Calculated properties

At the r²SCAN level, Sc2Ca3Si3O12 garnet shows a Bader volume averaged over Ca sites of 11.3 Å3, a Bader volume averaged over Sc sites of 8.1 Å3, a Bader volume averaged over Si sites of 2.9 Å3 and a Bader volume averaged over O sites of 14.2 Å3.

At the r2SCAN shifted to the HSE06 gap level, HfBaN2 (space group I-42d) shows a n⊥c (λ = 589 nm) of 2.57 and an index of refraction for c-polarized light (589 nm) of 2.47.

At the HSE06 level, CdPd5As (space group P4/mmm) shows a theoretical band gap Eg of 0.0 eV.

At the r²SCAN level, Sn8Ga7Pt8Tc (space group F-43m) (spin polarization neglected) shows an enthalpy of formation of -0.5 eV/atom.

At the r²SCAN level, In4Au6Ba (space group P-6) shows a σ_abs/V for a small spherical nanoparticle in water at λ = 400–700 nm of 19 μm²/μm³ and a σ_abs/V for a small spherical nanoparticle in water at λ = 700–1350 nm of 3.1 μm²/μm³.

According to r²SCAN, CoPS (space group Pmn21) (under uniaxial strain of +2% in the [100] direction) has an average volume per atom of 14 Å^3/atom.

At the SCAN level, K2Si2O5 (space group Cc) shows an enthalpy of formation of -2.8 eV/atom. Experimentally, it has a formation enthalpy of -2508.7 kJ/mol, or -2.889 eV/atom (monoclinic, 298 K).

According to r2SCAN + spin-orbit coupling, TiSc3Ag3S8 (space group R-3m) (remark: The undoped crystal's own electrons and holes change the coefficient by 10 μV/K or more up to 10¹⁹ per cm³ at 900 K, and the second set's often at heavier doping and lower temperature too. Those values hang on the gap, and on giving electrons and holes the same relaxation time. r2SCAN usually makes a gap too narrow. HSE06 gives these bands a gap of 1.61 eV) has an undoped Seebeck coefficient at 600 K in the density-of-states scattering model of 732 μV/K and an undoped Seebeck coefficient at 900 K in the density-of-states scattering model of 517 μV/K.

At the r²SCAN level, AlCr2B2 MAB phase shows a distance to the convex hull of 0.0 meV per atom, an atomisation energy per atom of 4.98 eV/atom and a crystal density of 5.40 g/cm³.

According to r2SCAN+rVV10, Sn2AgCoSc2 (space group P3m1) has a crystal density of 6.92 g/cm³, an energy above the convex hull of competing phases of 41 meV per atom, an atomisation energy per atom of 4.39 eV/atom and a Fermi-level density of states of 0.52 per eV per atom.

At the r2SCAN + spin-orbit coupling level, Co10Mn4VSi5 (space group R-3m) shows a μ₀M_spin of 1.22 T.

At the PBEsol level, Ni6Mn (space group C2/m) shows a N(E) within ~0.2 eV of EF of 1.471 states/eV per atom, an electron spin polarization in an energy window around EF of -32.13 % and a largest local spin magnetic moment μ_spin of 2.607 μB.

According to r²SCAN, Zn3Ta (space group Pm-3m) has a Bader volume averaged over Ta sites of 15.9 Å3 and a Bader volume averaged over Zn sites of 14.3 Å3.

At the r²SCAN level, Zn3Ag (space group Pmm2) (remark: metallic, and in good metals electrons carry most of the heat) shows a K/G of 2.22, a speed of sound (longitudinal) of 4.37 km/s, a S-wave velocity VS of 2.32 km/s, a mean sound velocity vm of 2.59 km/s, a Debye temperature θD of 313 K and a minimum lattice thermal conductivity κ_min of 0.83 W/mK.

According to r²SCAN, ordered ZnIn0.5Ga2.5 (space group Immm) has a gallium 4s occupation number per atom of 1.3, a centre of gravity of the occupied Ga 4s states with respect to the Fermi energy of -5.90 eV, a gallium 4p occupation number per atom of 2.2 and a centre of gravity of the occupied Ga 4p states with respect to the Fermi energy of -4.18 eV.

At the r²SCAN level, Sc3CoAl3Si2 (space group P-62m) shows a wavelength at the reflectance minimum of 560 nm and a reflectivity at the bottom of the spectral dip of 49 %.

According to r²SCAN, AlSmCaSiO6(02-21) (space group R3) has a surface energy γ of 1.4 J m-2.

At the optB88-vdW level, Ag2CeN2 (space group P-3m1) (-1.2% biaxial strain in the (0001) plane) shows a N(E) within ~0.2 eV of EF of 0.235 states/eV per atom.

At the r²SCAN level, double perovskite IrCaSr2O6 shows a Weiss temperature of -222 K.

At the r2SCAN+rVV10 level, Cs3Ge2Cl7 (space group I4/mmm) shows a germanium electric field gradient (Vzz) of -0.197 ×10²¹ V/m², a germanium electric field gradient (EFG) asymmetry parameter of 0.00, a size of the Ge NMR quadrupolar coupling CQ of 0.933 MHz and a highest Ge NQR frequency of 0.156 MHz.

At the HSE06 level, Bi3SbTe6(0001) (space group R-3m) (terminated by 4 Te, with Bi3Sb beneath, from the bulk band edges) shows a surface electron affinity of 4.4 eV.

According to r²SCAN, BaAgB9O15 (space group R3c) has an incompressibility K of 58.4 GPa.

At the r²SCAN level, the (100) surface of MgRhP (space group P213) (remark: perhaps lowered by a distortion) shows a surface energy γ of 0.8 J m-2.

At the r2SCAN+U level, Zn2FeV3O11 (space group P-1) shows an effective mass of holes in a direction inclined at 7° to [01−1] of 5.5 mₑ and an effective mass of holes in a direction inclined at 30° to [1−1−1] of 27 mₑ.